| formula | symmetry | method | efficiency of an ideal solar cell 0.5 μm thick by direct absorption [%] |
|---|---|---|---|
| C<sub>26</sub>H<sub>6</sub>F<sub>4</sub>N<sub>4</sub>S<sub>4</sub> | P-1, No. 2 | r2SCAN+rVV10 shifted to the HSE06 gap | 20.3 |